DFT results

1. La5Ni2Ge (I4/mcm): r2SCAN modulus of rigidity (G) 12.7 GPa, tensile modulus 35.1 GPa, Poisson coefficient 0.39, volumetric mass density 6.89 g/cm^3, inverse volume compressibility 51.7 GPa, universal anisotropy index (5G_V/G_R + K_V/K_R − 6) 0.63
2. Cu2Ta3S6 (Cmc2_1): r2SCAN modulus of rigidity (G) 57.6 GPa, tensile modulus 146 GPa, Poisson coefficient 0.27, volumetric mass density 7.51 g/cm^3, inverse volume compressibility 106 GPa, universal anisotropy index (5G_V/G_R + K_V/K_R − 6) 0.67
3. Y3Se2S (P-3m1): r2SCAN modulus of rigidity (G) 39.3 GPa, tensile modulus 103 GPa, Poisson coefficient 0.31, volumetric mass density 5.51 g/cm^3, inverse volume compressibility 88.5 GPa, universal anisotropy index (5G_V/G_R + K_V/K_R − 6) 3.6
4. Pt5SnSb (P4/mmm): r2SCAN modulus of rigidity (G) 44.6 GPa, tensile modulus 124 GPa, Poisson coefficient 0.39, volumetric mass density 16.4 g/cm^3, inverse volume compressibility 195 GPa, universal anisotropy index (5G_V/G_R + K_V/K_R − 6) 0.86
5. Y4Sb3O (P4/nmm): PBEsol modulus of rigidity (G) 38 GPa, tensile modulus 97 GPa
6. GaGeBr (Cmcm): r2SCAN modulus of rigidity (G) 14 GPa, tensile modulus 33 GPa
7. MnNiRh2 (P4/mmm): r2SCAN modulus of rigidity (G) 98.4 GPa, tensile modulus 255 GPa, Poisson coefficient 0.30, volumetric mass density 10.3 g/cm^3, inverse volume compressibility 209 GPa, universal anisotropy index (5G_V/G_R + K_V/K_R − 6) 1.1
8. Dy3SbO6 (I2_13): r2SCAN modulus of rigidity (G) 52 GPa, tensile modulus 137 GPa